First-principles data

| Compound | Symmetry | Functional | Result |
|---|---|---|---|
| NaLi2RhH6 | P-3m1 | DFT-r2SCAN | hole effective mass mh* in the (001) plane 2.5 m0; mh* along c 28 m0 |
| C15H15FN2O3 | P-1 | r²SCAN+rVV10 | hole effective mass along a 3.3 m0; hole effective mass at 18° from [110] 30 m0 |
| LiAgSrCl4 | Imma | r²SCAN+rVV10 | hole effective mass along b 3.2 m0; mh* along c 3.5 m0; hole effective mass along a 7.3 m0 |
| Na4BiH | C2/m | r²SCAN+rVV10 | hole effective mass mh* at 2° from [001] 0.29 m0; hole effective mass along b 1.3 m0; m* of holes at 2° from the normal to (100) 10 m0 |
| Sr2CoRhO5 | Cmc21 | r²SCAN+U | hole effective mass along a 2.8 m0; hole effective mass along b 43 m0 |
| C6H8ClN3O2 | P21/c | r²SCAN+rVV10 | mh* along c 3.3 m0; hole effective mass along b 5.9 m0; hole effective mass along a* 38 m0 |
| Cs2TiSe4 | C2/m | r²SCAN+rVV10 | hole effective mass along b 1.0 m0; hole effective mass at 8° from the normal to the ab plane 4.0 m0; effective mass of holes at 8° to the a-axis 42 m0 |
| Lu2PoS2 | Immm | r²SCAN+rVV10 | hole effective mass along a 0.13 m0; mh* along c 0.76 m0; hole effective mass along b 1.5 m0 |
| Y3CrO6 | R-3 | r²SCAN+U | hole effective mass mh* in the (001) plane 5.9 m0; mh* along c 8.4 m0 |
| Cs2KAgO2 | Pnnm | r²SCAN+rVV10 | mh* along c 4.2 m0; hole effective mass along a 5.5 m0; hole effective mass along b 5.7 m0 |
| KSi2N3 | Cmc21 | DFT-r2SCAN | hole effective mass along a 0.54 m0; hole effective mass along b 1.6 m0; mh* along c 2.5 m0 |
| MgMn4O8 | Imm2 | r²SCAN+U | mh* along c 1.6 m0; hole effective mass along b 3.4 m0; hole effective mass along a 3.5 m0 |
| NaZr2VF11 | C2/m | r²SCAN+U | hole effective mass along b 41 m0 |
| Tl2Sr3O6 | Pbam | DFT-r2SCAN | hole effective mass along b 1.1 m0; hole effective mass along a 2.2 m0; mh* along c 2.8 m0 |
| CsTlMo2O8 | P-3m1 | DFT-r2SCAN | hole effective mass mh* in the (001) plane 4.5 m0; mh* along c 5.9 m0 |
| Li5MnOF5 | P-6m2 | r²SCAN+U | hole effective mass mh* in the (001) plane 2.0 m0 |
| CsCdInAs2 | C2/m | r²SCAN+rVV10 | hole effective mass along b 0.24 m0; effective mass of holes at 3° to the a-axis 3.2 m0; hole effective mass at 3° from the normal to the ab plane 8.1 m0 |
| C18H10N2O | P-1 | r²SCAN+rVV10 | hole effective mass mh* at 6° from [010] 1.2 m0; effective mass of holes at 6° to the a-axis 3.1 m0; hole effective mass at 7° from the normal to the ab plane 10 m0 |
| Tl4Nb2O7 | P-3m1 | r²SCAN+rVV10 | hole effective mass mh* in the (001) plane 0.65 m0; mh* along c 0.90 m0 |
| BiCrSbO6 | P42nm | r²SCAN+U | hole effective mass mh* in the (001) plane 2.7 m0; mh* along c 4.1 m0 |
| GdZn3As3 | P63/mmc | DFT-r2SCAN | hole effective mass mh* in the (001) plane 0.36 m0; mh* along c 0.87 m0 |
| AuTaF6 | R-3 | DFT-r2SCAN | hole effective mass mh* in the (001) plane 6.4 m0; mh* along c 3.7 m0 |
| CoPdTeO6 | P-31c | r²SCAN+U | hole effective mass mh* in the (001) plane 4.0 m0; mh* along c 2.3 m0 |
| Na3Nd2TbSe6 | C2/m | r²SCAN+rVV10 | out-of-plane hole effective mass (⊥ ab) 0.92 m0; hole effective mass along a 1.1 m0; hole effective mass along b 1.2 m0 |
| BaCu2GeS4 | P3121 | DFT-r2SCAN | hole effective mass mh* in the (001) plane 0.92 m0; mh* along c 3.9 m0 |
| Péligot's salt (KCrO3Cl) | - | DFT-r2SCAN | mh* along c 3.8 m0; hole effective mass along b 25 m0 |
| gamma-CuMoO4 | P-1 | DFT-r2SCAN | hole effective mass mh* at 39° from [001] 13 m0; hole mass 26° off the (010) normal 30 m0 |
| Si(NH3)2F4·2NH3 | Cmce | r²SCAN+rVV10 | mh* along c 2.5 m0; hole effective mass along a 12 m0 |
| Ca5Sn3S11 | P-1 | r²SCAN+rVV10 | hole effective mass at 2° from [1−10] 0.70 m0; hole effective mass at 2° from [110] 8.7 m0; hole effective mass at 2° from the normal to the ab plane 41 m0 |
| K2Zn4Mn2Si4O15 | Imm2 | r²SCAN+U | hole effective mass along b 8.0 m0; hole effective mass along a 25 m0 |
| Ba2ZnSnS5 | Cmc21 | r²SCAN+rVV10 | mh* along c 0.74 m0; hole effective mass along a 1.3 m0; hole effective mass along b 2.0 m0 |
| delafossite AgCoO2 | R-3m | r²SCAN+U | hole effective mass mh* in the (001) plane 2.4 m0; mh* along c 2.8 m0 |